layer of wurtzite-phase GaN 10 micrometres thick containing 5 × 10¹⁵ dopants per cubic centimetre by DFT (PBEsol) => mixing energy relative to the binary end members 0.0 meV/atom
0.5 µm, 1×10¹⁵ cm⁻³ doped AlIn3AsP3 layer by DFT (PBEsol) => mixing energy relative to the binary end members 20.4 meV/atom
4H-B4AsP3 drift region 20 µm thick with a doping level of 7 × 10¹⁵ cm⁻³ by DFT (PBEsol) => mixing energy relative to the binary end members 16.4 meV/atom
0.6 µm, 2×10¹⁵ cm⁻³ doped AlAs layer by DFT (PBEsol) => mixing energy relative to the binary end members 0.0 meV/atom